DFT results

manganese gold silicide (MnAuSi2) (space group Pmm2, no. 25) / DFT (r2SCAN) (remark: the magnetic order is undecided) / magnetic moment 0.83 μB/formula unit
cobalt iron silicide (Co2FeSi) (space group Pm-3m, no. 221) / DFT (PBEsol) (remark: another spin order may be lower) / magnetic moment per formula unit 4.74 μB